DFT (r2SCAN) run on rhombohedral Cu₂Cr₃SnS₈ (space group R3̄m), at 600 kelvin finished: ω at 50% κ_ph accumulation = 41 1/cm, ω at 90% κ_ph accumulation = 98 1/cm
DFT (r2SCAN) run on orthorhombic Tm₂ZnS₄ (space group Pnma), at 600 kelvin finished: ω at 50% κ_ph accumulation = 31 1/cm, ω at 90% κ_ph accumulation = 72 1/cm
DFT (r2SCAN) run on rhombohedral Gd₄Si₃S₁₂ (space group R3c), at 600 kelvin finished: ω at 50% κ_ph accumulation = 38 1/cm, ω at 90% κ_ph accumulation = 133 1/cm
DFT (r2SCAN) run on monoclinic KSbB₂O₆ (space group Cc), at 300 kelvin finished: ω at 50% κ_ph accumulation = 52 1/cm
DFT (r2SCAN) run on tetragonal K₅La₄Si₄O₁₆F (space group I4̄), at 300 kelvin finished: ω at 50% κ_ph accumulation = 52 1/cm, ω at 90% κ_ph accumulation = 158 1/cm
DFT (r2SCAN) run on monoclinic RuPS (space group P2₁/c), at 600 kelvin finished: ω at 50% κ_ph accumulation = 113 1/cm, ω at 90% κ_ph accumulation = 223 1/cm
DFT (r2SCAN) run on CuPt-ordered GaAs₀.₅P₀.₅ (space group R3m), at 600 kelvin finished: ω at 50% κ_ph accumulation = 58 1/cm, ω at 90% κ_ph accumulation = 119 1/cm
DFT (r2SCAN) run on monoclinic RuSbO₄ (space group P2₁/c), at 600 kelvin finished: ω at 50% κ_ph accumulation = 101 1/cm, ω at 90% κ_ph accumulation = 228 1/cm